- rock-salt ScN: r2SCAN+D4 cell volume 90.16 Å³, number of atoms in the cell 8